Computed values

compound	space group	method	result
Ti2Fe5SiB2	P4/mbm	r²SCAN	Fe–B nearest-neighbor distance 2.04 Å; Fe–Si nearest-neighbor distance 2.37 Å; Ti–B nearest-neighbor distance 2.41 Å
Ho3FeB7	Cmcm	r²SCAN	first-neighbor distance r(B–B) 1.70 Å; Fe–B nearest-neighbor distance 2.25 Å; Ho–B nearest-neighbor distance 2.59 Å
Ru$_{4}$Hf$_{3}$Mg	P4/mmm, No. 123	r²SCAN	Hf–Ru nearest-neighbor distance 2.71 Å; Mg–Ru nearest-neighbor distance 2.78 Å
Pd5Pt6Ag	Immm	r²SCAN	Pd–Ag nearest-neighbor distance 2.75 Å; first-neighbor distance r(Pt–Pt) 2.75 Å; Pd–Pt nearest-neighbor distance 2.76 Å
Li$_{2}$Ni(CO$_{3}$)$_{2}$·4H$_{2}$O	P2$_{1}$/c, No. 14	r2SCAN+U+rVV10	H–O nearest-neighbor distance 0.99 Å; C–O nearest-neighbor distance 1.28 Å; Li–O nearest-neighbor distance 1.92 Å; Ni–O nearest-neighbor distance 2.05 Å
Zn$_{3}$AgSr$_{3}$	C2/m, No. 12	r²SCAN	first-neighbor distance r(Zn–Zn) 2.59 Å; Ag–Zn nearest-neighbor distance 2.72 Å; Sr–Zn nearest-neighbor distance 3.27 Å
MgPtCuGa	F-43m	r²SCAN	Mg–Cu nearest-neighbor distance 2.66 Å; Mg–Pt nearest-neighbor distance 2.66 Å; Pt–Ga nearest-neighbor distance 2.66 Å
Ru$_{5}$CrV$_{6}$	Immm, No. 71	r²SCAN	V–Cr nearest-neighbor distance 2.52 Å; V–Ru nearest-neighbor distance 2.56 Å
Ra3In2UO9	P-3m1	r²SCAN	U–O nearest-neighbor distance 2.09 Å; In–O nearest-neighbor distance 2.12 Å; Ra–O nearest-neighbor distance 2.91 Å
IrMg$_{3}$La$_{3}$	Fd$\bar{3}$m, No. 227	r²SCAN	La–Ir nearest-neighbor distance 2.87 Å; first-neighbor distance r(Mg–Mg) 3.18 Å
Ba2Mg6Al3	P-62m	r²SCAN	Mg–Al nearest-neighbor distance 2.81 Å; Ba–Mg nearest-neighbor distance 3.64 Å
SnAgSbTe$_{3}$	P2$_{1}$/m, No. 11	r2SCAN+rVV10	Ag–Te nearest-neighbor distance 2.80 Å; Sb–Te nearest-neighbor distance 2.89 Å; Sn–Te nearest-neighbor distance 3.12 Å